First-principles data

With r2SCAN, we obtain for Fe2Gd5B6 [R-3m] a number of electrons in occupied 2p states per B atom of 2.5 and a centroid of the occupied B 2p PDOS (EF = 0) of -4.53 eV.
Calculations on Fe2Rh5Ge [Pbam] with r2SCAN with spin–orbit coupling yield a net spin magnetization of 1.07 T.
With PBEsol, we obtain for CrTiHf2N4 [Imma] (ordering with Imma symmetry, 62% of pairs unlike) a ΔEf of -1.6 eV atom⁻¹.
Calculations on RbLiV2O6 [C2/c] with r2SCAN yield a ΔEf of -2.5 eV atom⁻¹.
With r2SCAN with HSE06 band edges, we obtain for a S vacancy defect in SnCuEr3S7 [P63] (crystallographic site 6c, frac. coords. [0.08, 0.56, 0.25]) (remark: further charges may be stable) a 0–0 transition energy for electron capture starting from charge state +2 of 1.46 eV and a classical barrier for nonradiative electron capture in the +2 charge state of 0.01 eV.
With r2SCAN, we obtain for Zn4Au2Zr3 [C2/m] a G-modulus of 52.3 GPa, a modulus of elasticity of 137 GPa, a Poisson ratio (ν) of 0.31, a crystal density of 9.86 g cm⁻³, an inverse volume compressibility of 118 GPa and an elastic anisotropy (universal index) of 0.73.
With r2SCAN, we obtain for ZrCaAs [I4/mmm] an orbital-resolved DOS at EF for Ca 3d (eV⁻¹ per Ca atom) of 0.42, an orbital-resolved DOS at EF for Zr 4d (eV⁻¹ per Zr atom) of 1.21, an orbital-resolved DOS at EF for As 4s (eV⁻¹ per As atom) of 0.008 and an orbital-resolved DOS at EF for As 4p (eV⁻¹ per As atom) of 0.079.
With HSE06+D3, we obtain for PbBrI [R-3m] ((0001) in-plane biaxial strain of +2%) a mean atomic volume of 41 Å^3/atom.
Calculations on MnLu2O2Se2 [P-4m2] with r2SCAN yield a Bader volume averaged over Lu sites of 13.0 Å³, a Bader volume averaged over Mn sites of 14.5 Å³, a Bader volume averaged over O sites of 11.9 Å³ and a Bader volume averaged over Se sites of 31.6 Å³.
With HSE06, we obtain for PdCr2 [P4/nmm] (external pressure of 2 GPa) (remark: without LO-TO splitting) a highest-frequency Γ mode without LO–TO splitting of 425 1/cm.
With HSE06 with spin–orbit coupling, we obtain for n-type carriers in SnLa2O5 [Pbam] a thermopower at 900 K for a doping level of 1e+18 cm⁻³ of -543 μV K⁻¹, a thermopower at 900 K for a doping level of 1e+19 cm⁻³ of -348 μV K⁻¹ and a thermopower at 900 K for a doping level of 1e+20 cm⁻³ of -177 μV K⁻¹.
With r2SCAN with HSE06 band edges, we obtain for the largely disordered ReSc–amorphous zirconia interface, with 2 O/nm² at the interface (remark: a learned potential made the glass; doubtful) a hole barrier height of 4.164 eV.
Calculations on orthorhombic InAgS2 with r2SCAN with spin–orbit coupling (remark: The undoped crystal's own electrons and holes change the coefficient by 10 μV/K or more up to 10¹⁸ per cm³ at 900 K, and the second set's often at heavier doping and lower temperature too. Those values hang on the gap, and on giving electrons and holes the same relaxation time. r2SCAN usually makes a gap too narrow. HSE06 gives these bands a gap of 1.61 eV) yield an intrinsic σ/τ at 600 K of 0.00048 ×10¹⁸ per Ω m s and an intrinsic σ/τ at 900 K of 0.021 ×10¹⁸ per Ω m s.
With r2SCAN+rVV10 with HSE06 band edges, we obtain for interstitial H in monoclinic GeP [C2/m] a trap level Et − Ev (+1/−1) of 0.78 eV and a trap depth Ec − Et (+1/−1) of 0.33 eV.
Calculations on NiMgCa2Sr [P4/mmm] with r2SCAN yield a G-modulus of 16.9 GPa, a modulus of elasticity of 42.1 GPa, a Poisson ratio (ν) of 0.25, a crystal density of 2.63 g cm⁻³, an inverse volume compressibility of 27.7 GPa and an elastic anisotropy (universal index) of 0.12.
Calculations on the vacancy-F pair (v_O–F_O) in α-quartz GeO2 with PBE0 (remark: F_O–v_O(+3) may not be converged) yield a binding energy of the complex (energy cost of separating the pair) for F_O⁺¹ + v_O⁺² -> (F_O–v_O)⁺³ of -0.45 eV.